ZnTe(110) grown on InGaSb2(112) [zincblende (110)] by r²SCAN+rVV10 → work of separation W_sep 0.98 J/m², minimum distance across the interface 2.61 angstrom, interface dipole Δ 0.13 eV
SiC2N4(100) grown on rhombohedral InSe(0001) by r²SCAN+rVV10 → ideal work of separation 0.0565 J/m², minimum interfacial distance 2.55 angstrom, interface dipole Δ 1.55 eV
Sr2Ru3O10(100) grown on Mg(10-11), lattice match 4 by r²SCAN+rVV10 → ideal work of separation 4.38 J/m², minimum interfacial distance 1.90 angstrom, ΔΦ (Sr2Ru3O10 relative to Mg) 0.219 eV
ilmenite-type CaSnO3(01-12) grown on Hf2N2S(0001) by r²SCAN+rVV10 → ideal work of separation 1.74 J/m², minimum interfacial distance 2.04 angstrom, interface dipole Δ -1.73 eV
MnP-type PtSi(210) covered by CuAu(101) by r²SCAN+rVV10 → ideal work of separation 2.45 J/m², work of adhesion (lesser of the work of separation and twice the metal surface energy) 2.45 J/m², Young contact angle θ_Y 42 degrees, interface spacing 1.77 angstrom
ZnSnP2(110) grown on ScPtSb(110) by r²SCAN+rVV10 → ideal work of separation 1.37 J/m², minimum interfacial distance 2.43 angstrom, interface dipole Δ 0.83 eV
P-3m1 CaMg2N2(0001) on R-3m RbHoSe2(0001), fit 2 by r²SCAN+rVV10 → ideal work of separation 0.155 J/m², minimum interfacial distance 3.45 angstrom, interface dipole Δ 0.433 eV
Si(100) grown on Ca2GeO4(010), lattice match 2 by r²SCAN+rVV10 → ideal work of separation 1.82 J/m², minimum interfacial distance 1.67 angstrom, interface dipole Δ 2.23 eV